DFT results

| Formula | Symmetry | Method | Total spin moment per formula unit [μB] |
|---|---|---|---|
| Ti4MnSe8 | C2/m | DFT (r2SCAN) | 3.08 |
| Sn7Co2Sr3 | Cmmm | DFT (r2SCAN) | 0.00 |